Simulation summary

When orthorhombic SrCaZnSbAs (No. 36) (T = 300 K) is calculated with r²SCAN+rVV10, the κ_L along a is 3.3 W/(m K), the κ_lat (b axis) is 1.8 W/(m K) and the κ_L,c is 2.1 W/(m K). When monoclinic Ho2CuB4O10 (No. 14) (T = 300 K) is calculated with r²SCAN, the κ_L is 7.6 W/(m K), the lattice contribution to thermal conductivity in the isotopically pure limit is 7.7 W/(m K), the κ_L at 100 nm grain size is 4.5 W/(m K), the phonon thermal diffusivity D_ph is 2.8 mm²/s, the constant-volume volumetric heat capacity ρc_v is 2.73 MJ/(m³ K) and the heat-capacity-weighted anharmonic phonon linewidth as a percentage of frequency is 1.2. We ran r²SCAN on orthorhombic BaZnTe2O7 (No. 40) (T = 600 K) and found that its κ_L is 1.8 W/(m K), its lattice contribution to thermal conductivity in the isotopically pure limit is 1.8 W/(m K), its κ_L at 100 nm grain size is 1.6 W/(m K), its phonon thermal diffusivity D_ph is 0.68 mm²/s, its constant-volume volumetric heat capacity ρc_v is 2.70 MJ/(m³ K) and its heat-capacity-weighted anharmonic phonon linewidth as a percentage of frequency is 5.6. When K2SiAs2 (Ibam) (at 600 K) is calculated with r²SCAN+rVV10, the κ_L along a is 0.66 W/(m K), the κ_lat (b axis) is 0.54 W/(m K) and the κ_L,c is 1.5 W/(m K). When tetragonal NiSb2O4 (No. 135) (T = 600 K) is calculated with r²SCAN+U, the κ_L is 1.6 W/(m K), the lattice contribution to thermal conductivity in the isotopically pure limit is 1.6 W/(m K), the κ_L at 100 nm grain size is 1.5 W/(m K), the phonon thermal diffusivity D_ph is 0.63 mm²/s, the constant-volume volumetric heat capacity ρc_v is 2.57 MJ/(m³ K) and the heat-capacity-weighted anharmonic phonon linewidth as a percentage of frequency is 5.0. When orthorhombic Nb2Co7 (No. 69) (T = 300 K) is calculated with r²SCAN (remark: metallic, and in good metals electrons carry most of the heat; the lattice part leaves out scattering by electrons, so may be too high), the κ_L is 11 W/(m K), the lattice contribution to thermal conductivity in the isotopically pure limit is 11 W/(m K), the κ_L at 100 nm grain size is 7.8 W/(m K), the phonon thermal diffusivity D_ph is 3.3 mm²/s, the constant-volume volumetric heat capacity ρc_v is 3.14 MJ/(m³ K) and the heat-capacity-weighted anharmonic phonon linewidth as a percentage of frequency is 0.63. When HfTi2Pd4Sb4 (I-42m) (at 600 K) is calculated with r²SCAN, the κ_L along a is 4.0 W/(m K), the κ_lat (b axis) is 4.0 W/(m K) and the κ_L,c is 4.1 W/(m K). We ran r²SCAN on FeGe (C2/m) (at 600 K) (remark: metallic, and in good metals electrons carry most of the heat; the lattice part leaves out scattering by electrons, so may be too high) and found that its κ_L along a is 1.6 W/(m K), its κ_lat (b axis) is 2.7 W/(m K) and its κ_L,c is 3.0 W/(m K). When rhombohedral Mn2AlCr3S8 (No. 166) (T = 600 K) is calculated with r²SCAN, the κ_L is 7.6 W/(m K), the lattice contribution to thermal conductivity in the isotopically pure limit is 7.6 W/(m K), the κ_L at 100 nm grain size is 4.5 W/(m K), the phonon thermal diffusivity D_ph is 3.5 mm²/s, the constant-volume volumetric heat capacity ρc_v is 2.17 MJ/(m³ K) and the heat-capacity-weighted anharmonic phonon linewidth as a percentage of frequency is 1.6. We ran r²SCAN on orthorhombic PdPtS2 (No. 47) (T = 600 K) and found that its κ_L along a is 20 W/(m K), its κ_lat (b axis) is 31 W/(m K) and its κ_L,c is 19 W/(m K). We ran r²SCAN+rVV10 on BaGeSiS4 (P21/m) (at 300 K) and found that its κ_L is 2.0 W/(m K), its lattice contribution to thermal conductivity in the isotopically pure limit is 2.0 W/(m K), its κ_L at 100 nm grain size is 1.4 W/(m K), its phonon thermal diffusivity D_ph is 1.4 mm²/s, its constant-volume volumetric heat capacity ρc_v is 1.44 MJ/(m³ K) and its heat-capacity-weighted anharmonic phonon linewidth as a percentage of frequency is 2.9. We ran r²SCAN+rVV10 on AgZn2InTe4 (I-42m) (at 300 K) and found that its κ_L is 3.6 W/(m K), its lattice contribution to thermal conductivity in the isotopically pure limit is 3.6 W/(m K), its κ_L at 100 nm grain size is 1.9 W/(m K), its phonon thermal diffusivity D_ph is 2.7 mm²/s, its constant-volume volumetric heat capacity ρc_v is 1.31 MJ/(m³ K) and its heat-capacity-weighted anharmonic phonon linewidth as a percentage of frequency is 1.8. When monoclinic Bi3Se4Br (No. 12) (T = 600 K) is calculated with r²SCAN+rVV10, the κ_L along a is 0.33 W/(m K), the κ_lat (b axis) is 0.74 W/(m K) and the κ_L,c is 0.39 W/(m K). We ran r²SCAN on orthorhombic SrMgH4 (No. 36) (T = 300 K) and found that its κ_L is 3.5 W/(m K), its lattice contribution to thermal conductivity in the isotopically pure limit is 3.5 W/(m K), its κ_L at 100 nm grain size is 2.4 W/(m K), its phonon thermal diffusivity D_ph is 2.0 mm²/s, its constant-volume volumetric heat capacity ρc_v is 1.70 MJ/(m³ K) and its heat-capacity-weighted anharmonic phonon linewidth as a percentage of frequency is 6.2. When hexagonal aluminium selenite (No. 176) (T = 300 K) is calculated with r²SCAN, the κ_L along a is 3.1 W/(m K), the κ_lat (b axis) is 3.1 W/(m K) and the κ_L,c is 12 W/(m K). When orthorhombic InP4N7 (No. 31) (T = 600 K) is calculated with r²SCAN, the κ_L along a is 2.7 W/(m K), the κ_lat (b axis) is 4.4 W/(m K) and the κ_L,c is 3.9 W/(m K). We ran r²SCAN on trigonal Au7P10I (No. 162) (T = 600 K) and found that its κ_L is 1.5 W/(m K), its lattice contribution to thermal conductivity in the isotopically pure limit is 1.5 W/(m K), its κ_L at 100 nm grain size is 1.2 W/(m K), its phonon thermal diffusivity D_ph is 0.78 mm²/s, its constant-volume volumetric heat capacity ρc_v is 1.92 MJ/(m³ K) and its heat-capacity-weighted anharmonic phonon linewidth as a percentage of frequency is 4.1. We ran r²SCAN on Ni (Fm-3m) (at 600 K) (remark: metallic, and in good metals electrons carry most of the heat; by PBEsol, their part is 430 W/(m K) at 300 K; the lattice part leaves out scattering by electrons, so may be too high) and found that its κ_L is 18 W/(m K), its lattice contribution to thermal conductivity in the isotopically pure limit is 19 W/(m K), its κ_L at 100 nm grain size is 15 W/(m K), its phonon thermal diffusivity D_ph is 4.6 mm²/s, its constant-volume volumetric heat capacity ρc_v is 3.85 MJ/(m³ K) and its heat-capacity-weighted anharmonic phonon linewidth as a percentage of frequency is 1.4. We ran r²SCAN on YMgScS4 (Imma) (at 300 K) and found that its κ_L along a is 8.1 W/(m K), its κ_lat (b axis) is 8.9 W/(m K) and its κ_L,c is 8.3 W/(m K). We ran r²SCAN on tetragonal tristrontium aluminate (No. 139) (T = 300 K) and found that its κ_L along a is 10 W/(m K), its κ_lat (b axis) is 10 W/(m K) and its κ_L,c is 6.3 W/(m K). When Al2O3 (C2/m) (at 600 K) is calculated with r²SCAN, the κ_L along a is 5.5 W/(m K), the κ_lat (b axis) is 7.8 W/(m K) and the κ_L,c is 8.0 W/(m K). When Hf2ZrNi4As4 (Pm) (at 300 K) is calculated with r²SCAN (remark: metallic, and in good metals electrons carry most of the heat; the lattice part leaves out scattering by electrons, so may be too high), the κ_L along a is 3.2 W/(m K), the κ_lat (b axis) is 5.2 W/(m K) and the κ_L,c is 4.3 W/(m K). We ran r²SCAN on tetragonal BeZnSn2As4 (No. 121) (T = 300 K) and found that its κ_L along a is 21 W/(m K), its κ_lat (b axis) is 21 W/(m K) and its κ_L,c is 17 W/(m K). We ran r²SCAN on Mg2ZnSb2 (Ibam) (at 300 K) (remark: metallic, and in good metals electrons carry most of the heat; the lattice part leaves out scattering by electrons, so may be too high) and found that its κ_L along a is 1.5 W/(m K), its κ_lat (b axis) is 1.0 W/(m K) and its κ_L,c is 1.4 W/(m K).